Tb5Mg24 (space group I-43m)
functional: DFT (r2SCAN)
ΔE_hull: 13 meV/atom
electronic density of states at the Fermi level N(EF): 0.61 per eV per atom
bare Sommerfeld coefficient: 42.0 mJ/(mol K²)
volumetric mass density: 3.21 g/cm³

ScTe3 (space group P2_1/m)
functional: r2SCAN+rVV10
ΔE_hull: 99 meV/atom
cohesive energy Ec: 3.73 eV/atom
electronic density of states at the Fermi level N(EF): 0.29 per eV per atom
bare Sommerfeld coefficient: 2.76 mJ/(mol K²)
volumetric mass density: 5.94 g/cm³
formation enthalpy with spin-orbit coupling: -0.803 eV/atom

HfIn2Pd8 (space group C2/m)
functional: DFT (r2SCAN)
ΔE_hull: 87 meV/atom
cohesive energy Ec: 4.59 eV/atom
electronic density of states at the Fermi level N(EF): 0.44 per eV per atom
bare Sommerfeld coefficient: 11.4 mJ/(mol K²)
volumetric mass density: 11.76 g/cm³
formation enthalpy with spin-orbit coupling: -0.589 eV/atom

Au3In4 (space group C2/m)
functional: DFT (r2SCAN)
ΔE_hull: 1 meV/atom
cohesive energy Ec: 3.13 eV/atom
electronic density of states at the Fermi level N(EF): 0.36 per eV per atom
bare Sommerfeld coefficient: 5.88 mJ/(mol K²)
volumetric mass density: 10.87 g/cm³
formation enthalpy with spin-orbit coupling: -0.310 eV/atom

BaIrZn3 (space group P4/nmm)
functional: DFT (r2SCAN)
ΔE_hull: 0.0 meV/atom
cohesive energy Ec: 3.11 eV/atom
electronic density of states at the Fermi level N(EF): 0.49 per eV per atom
bare Sommerfeld coefficient: 5.75 mJ/(mol K²)
volumetric mass density: 7.56 g/cm³
formation enthalpy with spin-orbit coupling: -0.390 eV/atom

AgIn3La2 (space group P3m1)
functional: DFT (r2SCAN)
ΔE_hull: 0.0 meV/atom
cohesive energy Ec: 3.62 eV/atom
electronic density of states at the Fermi level N(EF): 0.12 per eV per atom
bare Sommerfeld coefficient: 1.74 mJ/(mol K²)
volumetric mass density: 7.25 g/cm³

B2GeNi6 (space group Immm)
functional: DFT (r2SCAN)
ΔE_hull: 45 meV/atom
cohesive energy Ec: 5.15 eV/atom
electronic density of states at the Fermi level N(EF): 0.55 per eV per atom
bare Sommerfeld coefficient: 11.70 mJ/(mol K²)
volumetric mass density: 8.53 g/cm³

MgRh5Y4 (space group P4/mmm)
functional: DFT (r2SCAN)
ΔE_hull: 15 meV/atom
cohesive energy Ec: 5.34 eV/atom
electronic density of states at the Fermi level N(EF): 0.32 per eV per atom
bare Sommerfeld coefficient: 7.5 mJ/(mol K²)
volumetric mass density: 7.85 g/cm³

Sb2SnZr5 (space group I4/mcm)
functional: DFT (r2SCAN)
ΔE_hull: 17 meV/atom
cohesive energy Ec: 5.33 eV/atom
electronic density of states at the Fermi level N(EF): 0.78 per eV per atom
bare Sommerfeld coefficient: 14.72 mJ/(mol K²)
volumetric mass density: 7.62 g/cm³
formation enthalpy with spin-orbit coupling: -0.735 eV/atom

AlCa2Ni2 (space group C2/c)
functional: DFT (r2SCAN)
ΔE_hull: 35 meV/atom
cohesive energy Ec: 3.70 eV/atom
electronic density of states at the Fermi level N(EF): 0.45 per eV per atom
bare Sommerfeld coefficient: 5.25 mJ/(mol K²)
volumetric mass density: 3.83 g/cm³

CaCuGe2Ru (space group I-4m2)
functional: DFT (r2SCAN)
ΔE_hull: 62 meV/atom
cohesive energy Ec: 4.43 eV/atom
electronic density of states at the Fermi level N(EF): 0.56 per eV per atom
bare Sommerfeld coefficient: 6.65 mJ/(mol K²)
volumetric mass density: 6.62 g/cm³

Fe4Hf5Nb (space group P4/mmm)
functional: DFT (r2SCAN)
ΔE_hull: 77 meV/atom
cohesive energy Ec: 5.77 eV/atom
electronic density of states at the Fermi level N(EF): 0.51 per eV per atom
bare Sommerfeld coefficient: 11.9 mJ/(mol K²)
volumetric mass density: 12.24 g/cm³
formation enthalpy with spin-orbit coupling: -0.089 eV/atom

CaYZn2 (space group P4/mmm)
functional: DFT (r2SCAN)
ΔE_hull: 15 meV/atom
cohesive energy Ec: 2.61 eV/atom
electronic density of states at the Fermi level N(EF): 0.48 per eV per atom
bare Sommerfeld coefficient: 4.48 mJ/(mol K²)
volumetric mass density: 4.64 g/cm³

BaSr12 (space group I4/m)
functional: DFT (r2SCAN)
ΔE_hull: 10 meV/atom
cohesive energy Ec: 1.81 eV/atom
electronic density of states at the Fermi level N(EF): 0.75 per eV per atom
bare Sommerfeld coefficient: 23.0 mJ/(mol K²)
volumetric mass density: 2.61 g/cm³

La2Mg2Sn3 (space group C2/m)
functional: DFT (r2SCAN)
ΔE_hull: 72 meV/atom
cohesive energy Ec: 3.65 eV/atom
electronic density of states at the Fermi level N(EF): 0.46 per eV per atom
bare Sommerfeld coefficient: 7.63 mJ/(mol K²)
volumetric mass density: 5.35 g/cm³
formation enthalpy with spin-orbit coupling: -0.643 eV/atom

NbZr2 (space group C2/m)
functional: DFT (r2SCAN)
ΔE_hull: 75 meV/atom
cohesive energy Ec: 5.86 eV/atom
electronic density of states at the Fermi level N(EF): 1.26 per eV per atom
bare Sommerfeld coefficient: 8.91 mJ/(mol K²)
volumetric mass density: 7.13 g/cm³